Computed values

r²SCAN+rVV10 run on monoclinic PbPtF₈ [C2] finished: net spin moment = 0.0 μB/atom
r²SCAN+rVV10 run on rhombohedral Na₅O₂Cl [R3m] finished: net spin moment = 0.0 μB/atom
DFT (r2SCAN) run on tetragonal SmMg₃Rh₂Hg₂ [P4/mmm] (remark: 4f moments left out) finished: net spin moment = 0.0 μB/atom
DFT (r2SCAN) run on filled skutterudite LaOs₄P₁₂ [Im3̄] finished: net spin moment = 0.0 μB/atom
DFT (r2SCAN) run on monoclinic LaLu₂BiO₆ [P2₁/m] finished: net spin moment = 0.0 μB/atom
DFT-PBE run on fluorite-type AuIn₂ finished: net spin moment = 0.0 μB/atom
DFT (r2SCAN) run on monoclinic Sr₂CoRuO₆ [C2/m] finished: net spin moment = 0.0 μB/atom
r²SCAN+rVV10 run on cubic Tl₃SbO₃ [P2₁3] finished: net spin moment = 0.0 μB/atom
DFT (r2SCAN) run on hexagonal ScCo₃B₂ [P6/mmm] finished: net spin moment = 0.0 μB/atom
r²SCAN0 run on Cs2KGaF6 [Fm-3m] finished: net spin moment = 0.0 μB/atom
DFT (r2SCAN) run on orthorhombic Fe₂GaB₂ [Cmmm] finished: net spin moment = 0.6 μB/atom
DFT (r2SCAN) run on LiMg2Pd5B2 [P4/mbm] finished: net spin moment = 0.0 μB/atom
r²SCAN+D4 run on tetragonal CuAlBr₄ [P4̄2c] finished: net spin moment = 0.0 μB/atom
DFT (r2SCAN) run on cubic CuZnP [F4̄3m] finished: net spin moment = 0.0 μB/atom
r²SCAN+rVV10 run on cubic BaH(BH₄) [F4̄3m] finished: net spin moment = 0.0 μB/atom
DFT (r2SCAN) run on tetragonal BaPtAg₃ [I4mm] finished: net spin moment = 0.0 μB/atom